When stannite Cu2ZnGeSe4 in I-42m is calculated with mBEEF, the volume of the unit cell (16 atoms) is 351.7 Å³. When AuGaO₂ in P6₃/mmc is calculated with PBEsol, the volume of the unit cell (Z = 2) is 95.85 Å³.